the orthorhombic SrHfO3(010)/skutterudite IrAs3(100) interface was studied in r2SCAN+rVV10 with HSE06 band edges, where its Ev(SrHfO3) - Ev(IrAs3) equals -3.71 eV and its Ec(SrHfO3) - Ec(IrAs3) equals 1.30 eV. Within r2SCAN+rVV10 with HSE06 band edges, the tetragonal ZnSiAs2(100)/tetragonal BaSrTi2O6(110) [perovskite (100)] interface is found to have an Ev(ZnSiAs2) - Ev(BaSrTi2O6) of 1.09 eV and an Ec(ZnSiAs2) - Ec(BaSrTi2O6) of -0.52 eV. Within HSE06, the tetragonal CuInSe2(101)/chalcopyrite MgGeAs2(101) interface, fit 2 (remark: this method missed its lab check) is found to have an Ev(CuInSe2) - Ev(MgGeAs2) of -0.36 eV and an Ec(CuInSe2) - Ec(MgGeAs2) of -1.15 eV. Within r2SCAN+rVV10 with HSE06 band edges, the antifluorite Li2O(111)/rhombohedral PrAlO3(0001) interface (remark: 4f levels left out) is found to have an Ev(Li2O) - Ev(PrAlO3) of 2.45 eV and an Ec(Li2O) - Ec(PrAlO3) of 3.67 eV. Within r2SCAN+rVV10 with HSE06 band edges, the cubic BaSe(100)/rhombohedral RbLaSe2(10-14) interface is found to have an Ev(BaSe) - Ev(RbLaSe2) of 0.0449 eV and an Ec(BaSe) - Ec(RbLaSe2) of -0.158 eV. the zircon-type HfSiO4(101)/cubic InSb(110) interface was studied in r2SCAN+rVV10 with HSE06 band edges, where its Ev(HfSiO4) - Ev(InSb) equals -3.37 eV and its Ec(HfSiO4) - Ec(InSb) equals 3.84 eV. Within r2SCAN+rVV10 with HSE06 band edges, Fdd2 PdF4(100) on P63mc AlN(11-20) is found to have an Ev(PdF4) - Ev(AlN) of -0.77 eV and an Ec(PdF4) - Ec(AlN) of -3.46 eV. R-3 Ba2BiSbO6(11-20) on Ia-3d Y3Al5O12(110) was studied in r2SCAN+rVV10 with HSE06 band edges, where its Ev(Ba2BiSbO6) - Ev(Y3Al5O12) equals 1.34 eV and its Ec(Ba2BiSbO6) - Ec(Y3Al5O12) equals -2.21 eV. Within r2SCAN+rVV10 with HSE06 band edges, the rhombohedral KPrO2(0001)/hexagonal MoTe2(0001) interface (remark: 4f levels left out) is found to have an Ev(KPrO2) - Ev(MoTe2) of 0.292 eV and an Ec(KPrO2) - Ec(MoTe2) of 4.11 eV. Within r2SCAN+rVV10 with HSE06 band edges, the cubic InP(110)/cubic Ag3PO4(110) interface is found to have an Ev(InP) - Ev(Ag3PO4) of 1.11 eV and an Ec(InP) - Ec(Ag3PO4) of 0.721 eV. Within r2SCAN+rVV10 with HSE06 band edges, the monoclinic AlNbO4(110)/cubic LaAlO3(110) interface is found to have an Ev(AlNbO4) - Ev(LaAlO3) of -0.34 eV and an Ec(AlNbO4) - Ec(LaAlO3) of -0.09 eV. the cubic NaCl(100)/tetragonal BaSrTi2O6(110) [perovskite (100)] interface was studied in r2SCAN+rVV10 with HSE06 band edges, where its Ev(NaCl) - Ev(BaSrTi2O6) equals -0.171 eV and its Ec(NaCl) - Ec(BaSrTi2O6) equals 3.21 eV.